Computed values

Formula	Symmetry	Method	Absorption of a small sphere in water (400 to 700 nm) [μm²/μm³]	Absorption of a small sphere in water (700 to 1350 nm) [μm²/μm³]
SrYRh2	P4/mmm	DFT-r2SCAN	25	7.4
Ba3Sr2Pt2	C2/m	DFT-r2SCAN	34	7.6
MgPd8Te2	C2/m	DFT-r2SCAN	17	4.6
Rh2InSi2	I4/mmm	DFT-r2SCAN	14	8.3